Formula & Symmetry & Method & Unit cell volume (hexagonal axes, 30 atoms) [Å³] \\
\hline
rhombohedral YBiO$_{3}$ & R3c & r2SCAN & 477.0 \\